According to r2SCAN, magnesium cyanamide [P6_3/mmc, no. 194] has a volume of the unit cell of 86.32 Å³ and a number of formula units Z of 2. According to GFN1-xTB (tight binding), CSi2 [Imm2] has a conventional cell volume of 171.3 Å³, a number of atoms in the cell of 12 and a volume per atom of 14.27 Å³. At the PBE level, ordered Ge0.5Si0.5O2 [R-3m, no. 166] (remark: doubtful) shows a volume of the conventional unit cell (hexagonal axes) of 691.5 Å³ and a number of atoms in the cell of 36. According to r2SCAN+D3(BJ), C30H32N2O2 [P-1, no. 2] (remark: doubtful: two programs disagree under rVV10) has a unit cell volume of 556.0 Å³ and a number of atoms in the cell of 66.